HSE gives Fr<sub>2</sub>CuF<sub>5</sub> in P4/mmm, No. 123 a cell volume of 184.2 Å³ and a number of formula units Z of 1. SevenNet-0 (machine-learned potential) gives BaEuAg<sub>2</sub>Cu<sub>2</sub>Ge<sub>4</sub> in C222, No. 21 a unit cell volume of 418.2 Å³, a number of atoms in the cell of 20 and a volume per atom of 20.91 Å³. GGA-PBE gives Ag<sub>5</sub>CuSn<sub>2</sub> in Pmm2, No. 25 a volume of the conventional unit cell (8 atoms) of 149.4 Å³. r²SCAN predicts that paolovite (Pd<sub>2</sub>Sn) has a volume of the unit cell of 201.6 Å³ and a number of formula units Z of 4. DFT-LDA gives NaCl-type lanthanum arsenide a unit cell volume (8 atoms) of 223.2 Å³. r²SCAN+U gives Li<sub>7</sub>FeO<sub>5</sub>F in P1, No. 1 a conventional cell volume (Z = 2) of 275.0 Å³. GGA-PBEsol predicts that Pt<sub>2</sub>AgCu<sub>4</sub> in R3m, No. 160 has a cell volume V (hexagonal axes) of 280.1 Å³ and a number of atoms in the cell of 21. GFN1-xTB (tight binding) predicts that TiSi<sub>5</sub>N<sub>8</sub> in I-4, No. 82 has a unit cell volume (28 atoms) of 291.2 Å³. GGA-PBEsol predicts that Hf2ZrWN4 in Cmmm has a unit cell volume of 177.2 Å³ and a number of formula units Z of 2. r²SCAN+D3(BJ)-ATM predicts that lithium aluminum selenide in I-42d, No. 122 has a cell volume (16 atoms) of 364.8 Å³. GGA-PBE gives HfMo<sub>4</sub>Si<sub>3</sub> in C2/m, No. 12 a conventional cell volume of 483.2 Å³, a number of atoms in the cell of 32 and a volume per atom of 15.10 Å³. r²SCAN+U+rVV10 predicts that LiV6OF23 in Cm has a unit cell volume (62 atoms) of 702.5 Å³.